| crystal | symmetry | case | functional | remark | electronic specific heat coefficient C_el/T [mJ/(mol K²)] |
|---|---|---|---|---|---|
| CoAuAgSn₂ | P3m1 | (112̄0)-oriented surface, slab thickness = 8.7 Å | PBEsol+DMFT | - | 17.460 |
| Cr₆N | P3̄1m | constrained to the Cr₆O lattice | PBEsol+DMFT | - | 26.110 |
| Co2Ni2GePb | P4mm | - | PBEsol+DMFT | - | 34.236 |
| Co₂NiPt₃ | P3m1 | - | PBEsol+DMFT | - | 134.70 |
| BaRhSbF | P4/nmm | - | PBEsol+DMFT | - | 4.464 |
| W₂Mo₂Si₇Ge | I4mm | - | PBEsol+DMFT | - | 2.32 |
| NbCr₃C₄ | Pm3̄m | (001) plane strained biaxially by -3%, remaining dimensions unchanged | PBEsol+DMFT | - | 27.552 |
| CaCrO3 | Pnma | - | PBEsol+DMFT | not the ground state | 39.280 |
| CaNbB₄ | P6/mmm | - | PBEsol+DMFT | - | 4.842 |
| MoSnS₂Te₂ | P3̄m1 | - | PBEsol+DMFT | - | 6.438 |
| Ni₈Al | I4/mmm | (001)-oriented surface, slab thickness = 3.5 Å | PBEsol+DMFT | - | 224.19 |
| ScTiCo2 | P4/mmm | (110) surface, 4.2 Å film | PBEsol+DMFT | - | 13.432 |
| β-molybdenum digermanide (MoGe2) | I4/mmm | (100)-oriented surface, slab thickness = 4.9 Å | PBEsol+DMFT | - | 4.602 |
| CoNiAgIr | Pmm2 | +1% [010] uniaxial strain | PBEsol+DMFT | - | 64.56 |
| Nb₄W₂CoNi | R3̄m | +1% (0001) biaxial strain | PBEsol+DMFT | - | 30.936 |
| Ni₆InSb | P6̄m2 | constrained to the Pd₆InSb lattice | PBEsol+DMFT | - | 37.280 |